Calculated properties

compound & symmetry & theory & frequency of the lowest Γ-point optical mode (negative values denote imaginary frequencies) [cm-1] \\
\hline
NaCa2AsO & P4/mmm & DFT (PBEsol) & 101.1 \\
Hf2 N4 Ru1 Zr1 & #187 & DFT (PBEsol) & -320.3 \\